Ga3InSb4 [R3m]
functional: DFT-PBEsol
unit cell volume (hexagonal axes): 721.9 Å³
number of formula units Z: 3

Al4BNPAs3 [Cm]
functional: DFT-r2SCAN
unit cell volume (Z = 2): 360.5 Å³
volume per atom: 18.03 Å³

PdTeSe [P2_13]
functional: DFT-r2SCAN
conventional cell volume: 270.8 Å³
number of atoms in the cell: 12

Ce2Ta2C3 [C2/m]
functional: DFT-PBEsol
unit cell volume (14 atoms): 203.4 Å³

Ga3P2Sb [Imm2]
functional: PET-OMat-S (machine-learned potential)
unit cell volume: 282.9 Å³
number of atoms in the cell: 12

TlAgTe2 [I-4m2]
functional: MS2
conventional cell volume (Z = 2): 220.6 Å³

Co2Rh2Pt [P41212]
functional: DFT-r2SCAN
unit-cell volume (Z = 4): 263.2 Å³

AgGaC4N4 [P-43m]
functional: DFT-PBEsol
unit-cell volume (Z = 1): 228.6 Å³

GaAl5P5Sb [P3m1]
functional: DFT-PBEsol
cell volume V (12 atoms): 259.9 Å³

DyVO4 [I41/amd]
functional: DFT-PBEsol
cell volume V (24 atoms): 317.0 Å³

Mo2NiPd11Zn2 [I4/mmm]
functional: DFT-r2SCAN
volume of the unit cell: 463.5 Å³
number of atoms in the cell: 32
volume per atom: 14.48 Å³

GaTiSbO6 [P21/c]
functional: r2SCAN+rVV10
volume of the unit cell: 374.0 Å³
number of atoms in the cell: 36
volume per atom: 10.39 Å³

CoNiCu2 [R-3m]
functional: DFT-PBEsol
unit cell volume (hexagonal axes): 129.8 Å³
number of formula units Z: 3

Sr2MgWO6 [I4/m]
functional: LDA+U
cell volume (Z = 2): 236.9 Å³
volume per atom: 11.85 Å³

BaSrTeF2 [P4/nmm]
functional: r2SCAN+rVV10
cell volume (Z = 2): 243.8 Å³

Zr4CN3 [Pm-3m]
functional: DFT-PBEsol
unit-cell volume: 96.30 Å³
number of formula units Z: 1
volume per atom: 12.04 Å³